Calculated properties

1. ordered CaIn0.5Ga0.5 [P4/mmm]: r2SCAN meta-GGA energy of formation -0.53 eV/atom